Calculated properties

Calculations on CuAuO (P2₁/m, monoclinic) (biaxial ε_∥ = +0.5%, (100) plane) with r2SCAN yield an E_strained − E_unstrained of 0.054 meV atom⁻¹ and an avg. in-plane stress (+ = tension) of 0.233 GPa.
Calculations on scheelite-type VScO₄ (biaxial ε_∥ = -1%, (001) plane) with r2SCAN yield an E_strained − E_unstrained of 2.590 meV atom⁻¹ and an avg. in-plane stress (+ = tension) of -3.687 GPa.